Computed values

Ba7BrClF12 (P-6) by r2SCAN meta-GGA → conventional cell volume 413.9 Å³, number of atoms in the cell 21
palladium cobalt oxide delafossite by r2SCAN+U → cell volume V (hexagonal axes, Z = 3) 123.1 Å³
TiTaIrPt (I-4m2) by r2SCAN meta-GGA → conventional cell volume (Z = 2) 124.2 Å³
L10 GaFeNi2 by DFT (PBE) → unit-cell volume 94.72 Å³, number of atoms in the cell 8
K3NaN2O6 (P-3m1, no. 164) by r2SCAN meta-GGA → volume of the unit cell 181.8 Å³, number of formula units Z 1
SnNi4LuB (F-43m, no. 216) by r2SCAN meta-GGA → unit cell volume (28 atoms) 402.1 Å³, volume per atom 14.36 Å³
Hg2Pb5Br10 (Amm2, no. 38) by r2SCAN+rVV10 → conventional cell volume (Z = 2) 1042 Å³
AuPd2Y (P4/mmm, no. 123) by r2SCAN meta-GGA → volume of the conventional unit cell (Z = 1) 71.24 Å³, volume per atom 17.81 Å³
WMg2O5 (Cmcm, no. 63) by r2SCAN meta-GGA → unit-cell volume (32 atoms) 383.0 Å³, volume per atom 11.97 Å³
CoNi3Li3O8 (R-3m, no. 166) by r2SCAN meta-GGA → unit cell volume (hexagonal axes) 391.5 Å³, number of formula units Z 3
iodosyl sulfate (C2/c, no. 15) by r2SCAN+rVV10 → unit-cell volume 571.7 Å³, number of formula units Z 4
LiRuGa2 (Fm-3m) by MACE-MPA-0 (machine-learned potential) → unit cell volume 218.6 Å³, number of atoms in the cell 16
bcc indium metal by DFT (PBE) → unit cell volume (2 atoms) 55.99 Å³
Zr3HfO8 (Pmm2, no. 25) by PET-MAD-S 1.6 (machine-learned potential) → volume of the conventional unit cell 135.1 Å³, number of formula units Z 1
NiHf6Sb2 (P-62m, no. 189) by BEEF-vdW → unit cell volume (Z = 1) 186.7 Å³
Tm2PdAs (P21/m) by r2SCAN meta-GGA → cell volume (8 atoms) 171.8 Å³
Mn3Rh2Se8 (C2/m) by DFT (PBEsol) (remark: not the ground state) → volume of the unit cell 535.0 Å³, number of formula units Z 2
ZnBaSi (P6_3/mmc, no. 194) by optB86b-vdW → unit cell volume 158.3 Å³, number of formula units Z 2
Co8TiNb2Ta (P3m1, no. 156) by r2SCAN meta-GGA (remark: doubtful) → unit cell volume 153.8 Å³, number of atoms in the cell 12
Be2Pd (Fd-3m, no. 227) by DFT (PBEsol) → conventional cell volume (24 atoms) 236.4 Å³
Hg3Cd3Se2Te4 (Cm, no. 8) by Stillinger-Weber (force field) → conventional cell volume 760.8 Å³, number of formula units Z 2, volume per atom 31.70 Å³
Pb2GeSi5 (Cm) by PET-MAD-S 1.6 (machine-learned potential) → cell volume 398.5 Å³, number of formula units Z 2
HfAgSn (P63mc) by r2SCAN+SOC → unit cell volume (6 atoms) 121.4 Å³
La3S4 (I-43d) by DFT-LDA → volume of the conventional unit cell (28 atoms) 624.4 Å³